Calculated properties

compound  symmetry  method  result
Bi2Co2O7  Fd-3m  r2SCAN+U  interband imaginary permittivity ε″ at 3 eV 5.0; interband imaginary permittivity ε″ at 5 eV 6.3
Hf3Nb3Al2  No. 47  r2SCAN  average Bader volume of Hf 17.3 Å^3; average Bader volume of Nb 20.2 Å^3; average Bader volume of Al 19.0 Å^3